Simulation summary

Task: estimate the DFT (r2SCAN) result for CaPbF4 (I41/amd).
Answer: shear modulus of elasticity 31 GPa and Young's modulus 83 GPa

Task: estimate the DFT (r2SCAN) result for hafnium nickel sulfide (Hf2NiS) (P63/mmc, No. 194).
Answer: shear modulus of elasticity 52 GPa and Young's modulus 138 GPa

Q: What does DFT (r2SCAN) give for cubic ruthenium ditelluride?
A: The shear modulus of elasticity is 85 GPa and the Young's modulus is 207 GPa.

Measurements on PbMoO4 (I41/a) find a shear modulus of 24.5 GPa (wulfenite, single crystal, 298 K, isotropic average) and a Young's modulus of 66 GPa.
Q: What does r2SCAN+rVV10 give for wulfenite (lead(II) molybdate) (I41/a, No. 88)?
A: The shear modulus of elasticity is 27.8 GPa and the Young's modulus is 74.7 GPa.